[r²SCAN+SOC] IrCu3 (space group R-3m), (11-20) surface, 7.8 Å film: work function Φ = 4.46 eV